First-principles data

compound & space group & method & formation energy [eV/atom] \\
\hline
AgCs2NbTe4 & P-1, No. 2 & r2SCAN+rVV10 & -0.8 \\